Simulation summary

NaIr3B (space group P6/mmm)
functional: LDA
volume of the conventional unit cell (Z = 2): 138.2 Å³
volume per atom: 13.82 Å³